Simulation summary

| Crystal | Symmetry | Method | Result |
|---|---|---|---|
| CdZn3S2Se2 | Amm2 | HSE06 | conventional cell volume (16 atoms) 365.0 Å³; volume per atom 22.81 Å³ |
| GeSi4C | Cm | PBEsol | unit cell volume (Z = 2) 199.8 Å³ |
| SrAgAl2Si | Imm2 | r2SCAN | cell volume (Z = 2) 208.1 Å³ |
| GaRhRuZr | F-43m | HSEsol | cell volume V (Z = 4) 238.2 Å³ |
| Al6NbTi | Cmmm | PET-MAD-S 1.6 (machine-learned potential) | volume of the conventional unit cell 250.7 Å³; number of atoms in the cell 16 |
| CaAuIn | Pnma | r2SCAN | unit cell volume 286.8 Å³; number of atoms in the cell 12 |
| CuRhZnSi | F-43m | r2SCAN-L | unit-cell volume (Z = 4) 208.2 Å³ |
| Ga4IrRhEr2 | Amm2 | r2SCAN | volume of the unit cell 284.0 Å³; number of atoms in the cell 16 |
| NiSc2Ge | P2_1/m | r2SCAN | unit cell volume 142.6 Å³; number of atoms in the cell 8; volume per atom 17.82 Å³ |
| AlBP2 | R3m | LDA | conventional cell volume (hexagonal axes, 12 atoms) 188.6 Å³ |
| Rh8Ge | I4/mmm | PET-MAD-S 1.6 (machine-learned potential) | cell volume V (18 atoms) 247.8 Å³ |
| Rh2Er6CaPo2 | Imm2 | r2SCAN | cell volume V (Z = 2) 602.6 Å³ |